Calculated properties

## (1 1 0) Pt4Ni4Ga surface (space group I4/mmm, #139), film 11.1 angstroms in thickness
PBEsol+DMFT results
electronic specific heat coefficient: 63.522 mJ/(mol K²)

## Ru2Co3Pd2 (space group C2/m, #12), in the unit cell of Fe2Co3Pd2
PBEsol+DMFT results
electronic specific heat coefficient: 56.133 mJ/(mol K²)

## TiTa4Fe5 (space group P4/mmm, #123), -1.2% equibiaxial strain in (001)
PBEsol+DMFT results
electronic specific heat coefficient: 72.83 mJ/(mol K²)

## AgNiI4 (space group C2, #5)
PBEsol+DMFT results
electronic specific heat coefficient: 25.254 mJ/(mol K²)

## ScPtPdIn (space group F-43m)
PBEsol+DMFT results
electronic specific heat coefficient: 4.456 mJ/(mol K²)

## Nb3Pd (space group Cmmm, #65)
PBEsol+DMFT results
electronic specific heat coefficient: 9.184 mJ/(mol K²)

## Ta3V2CN4 (space group P3m1, #156)
PBEsol+DMFT results
electronic specific heat coefficient: 8.57 mJ/(mol K²)

## MoTe2, 2D form
PBEsol+DMFT results
electronic specific heat coefficient: 1.719 mJ/(mol K²)

## CaFeNiSi2 (space group I-4m2)
PBEsol+DMFT results
electronic specific heat coefficient: 7.160 mJ/(mol K²)

## TaTiN2 (space group Cmc21, #36)
PBEsol+DMFT results
electronic specific heat coefficient: 6.700 mJ/(mol K²)

## TiAl7 (space group P2/m, #10)
PBEsol+DMFT results
electronic specific heat coefficient: 10.584 mJ/(mol K²)

## Ru5Sn2Si (space group Fmmm, #69), in the unit cell of Fe5Sn2Si
PBEsol+DMFT results
electronic specific heat coefficient: 15.736 mJ/(mol K²)

## Ta5Mn4Co (space group P4/mmm, #123)
PBEsol+DMFT results
electronic specific heat coefficient: 35.40 mJ/(mol K²)

## ZrTiPSe2 (space group P2/m, #10)
PBEsol+DMFT results
electronic specific heat coefficient: 4.895 mJ/(mol K²)

## Sr2CuPd3P4 (space group P-4m2)
PBEsol+DMFT results
electronic specific heat coefficient: 9.53 mJ/(mol K²)

## NbRu3B (space group Pm-3m)
PBEsol+DMFT results
electronic specific heat coefficient: 4.175 mJ/(mol K²)